Calculated properties

Li4Ra3P4 (space group Immm) by r2SCAN -> r2SCAN gap without the coupling 0.66 eV